First-principles data

Compound; Space group; System; Functional; Result
LiNb3O8; P21/c, #14; Ta_{i} center; the study of a defect in DD-RSH-CAM (with r2SCAN's lattice and size correction); acceptor charge transition level (CTL) of the defect above EV in DD-RSH-CAM 5.03 eV
K2ZnTe2; Ibam; Cu on Zn's site; the study of a defect in DD-RSH-CAM (with r2SCAN's lattice and size correction); "acceptor charge transition level (CTL) of the defect above EV in DD-RSH-CAM 1.60 eV; DD-RSH-CAM energy separation between the deepest defect level and the nearer of the VBM and CBM 1.60 eV"